We ran DFT-r2SCAN on HfVSn4 (I4/mcm) and found that its first-neighbor distance r(Hf–V) is 2.88 Å and its first-neighbor distance r(V–Sn) is 2.90 Å.
When Tl(H$_2$)(SH) (Pmc2$_1$) is calculated with r²SCAN+rVV10, the H–H nearest-neighbor distance is 0.75 Å, the first-neighbor distance r(H–S) is 1.34 Å and the first-neighbor distance r(Tl–S) is 3.05 Å.